Experimentally, unstrained KTaO3 (perovskite, Pm-3m) has an electron mass of 0.8 m_e (density-of-states, Seebeck coefficient). When KTO (Pm-3m) (-1% isotropic strain within the (110) plane) is calculated with DFT (PBEsol), the electron effective mass is 0.38 m_0.
We ran r2SCAN meta-GGA on BiMgF5 (C2/c) and found that its electron effective mass is 1.40 m_0.